DFT results

PBE predicts that InGa2As2Bi in P3m1, trigonal has a volume of the unit cell (Z = 1) of 172.9 Å³ and a volume per atom of 28.82 Å³.

HSE06 gives SrPb3 in Pm-3m a unit cell volume of 125.0 Å³ and a number of formula units Z of 1.